Simulation summary

With r2SCAN meta-GGA, we obtain for ZrTiPd4 [Cmcm] a reflectance (450 nm) of 52 %, a reflectance (550 nm) of 49 %, a reflectance (633 nm) of 50 % and a reflectance (650 nm) of 51 %.
Calculations on Ag2 Cr2 Rh1 S6 [#12] (at 300 K) with r2SCAN meta-GGA yield a frequency below which heat is carried in 100 nm grains (50%) of 79 cm-1 and a frequency below which heat is carried in 100 nm grains (90%) of 159 cm-1.
With r2SCAN meta-GGA, we obtain for V3Cr2Ga [P4/mmm] (remark: metallic, and in good metals electrons carry most of the heat) a bulk over shear modulus of 1.68, a longitudinal sound speed of 5.70 km/s, a transverse sound speed of 3.29 km/s, a mean sound speed of 3.65 km/s, a Debye temperature of 458 K and a minimum lattice thermal conductivity of 1.2 W/(m K).
Calculations on Sb2S3 [P-1] with r²SCAN+rVV10 (remark: without LO-TO splitting) yield a highest zone-center phonon frequency of 350 cm-1.
Calculations on glassy yttrium tantalum titanium scandium oxide (Y0.45Ta0.24Ti0.22Sc0.09O1.85) with r²SCAN+rVV10 (remark: a learned potential made the glass; this method failed its lab check; its conductivities tend to be low) yield a Allen-Feldman thermal conductivity (600 K) of 1.03 W/(m K).
With HSE06 with spin–orbit coupling, we obtain for In2 S1 Sn1 [#122] a undoped conductivity over relaxation time (a, 300 K) of 0.016 ×10¹⁸ per Ω m s, a undoped conductivity over relaxation time (a, 600 K) of 0.41 ×10¹⁸ per Ω m s, a undoped conductivity over relaxation time (a, 900 K) of 1.4 ×10¹⁸ per Ω m s, a undoped conductivity over relaxation time (c, 300 K) of 0.024 ×10¹⁸ per Ω m s, a undoped conductivity over relaxation time (c, 600 K) of 0.57 ×10¹⁸ per Ω m s and a undoped conductivity over relaxation time (c, 900 K) of 1.8 ×10¹⁸ per Ω m s.
With r2SCAN meta-GGA, we obtain for BaSr2F8 [Immm] a quadrupole coupling size (Sr) of 22.6 MHz and a highest NQR line (Sr) of 3.76 MHz.
Calculations on Li1 Ni4 Sb2 [#166] with HSE06 hybrid DFT yield a density of states within about 0.2 eV of the Fermi level of 0.437 states/eV per atom.
With r²SCAN+U+rVV10, we obtain for Ag1 Br8 Mn2 Rb1 [#147] a states at the Fermi level of 0.20 per eV per atom.
With r²SCAN+rVV10, we obtain for 3R-Nb2CS2 a formation energy of -1.05 eV/atom.
Calculations on a film of Hf5Ge3 on AlP(001) with r2SCAN meta-GGA yield an interface energy of 0.66 J/m².
With r2SCAN meta-GGA, we obtain for MgZn2CrN4 [Pmn21] a bulk over shear modulus of 2.41, a longitudinal sound speed of 7.18 km/s, a transverse sound speed of 3.71 km/s, a mean sound speed of 4.15 km/s, a Debye temperature of 548 K and a minimum lattice thermal conductivity of 1.6 W/(m K).
Calculations on LaNiRhGaP [P4/nmm] with r2SCAN meta-GGA yield a wavelength (dip in reflectance) of 440 nm and a reflectance (dip in reflectance) of 40 %.
With r2SCAN meta-GGA, we obtain for Ca5Ni9P7 [P-6] a wavelength (dip in reflectance) of 480 nm and a reflectance (dip in reflectance) of 39 %.
Calculations on C6H6LaNO8S [P-1] with r²SCAN+rVV10 yield an energy above hull of 206 meV/atom, a cohesive energy of 5.17 eV/atom and a density of 2.67 g/cm³.
Calculations on a film of Sr2NI(10-14) on Ba4As2O(101) with r²SCAN+rVV10 with HSE06 band edges yield a valence offset (film less substrate) of -0.92 eV and a conduction offset (film less substrate) of 0.75 eV.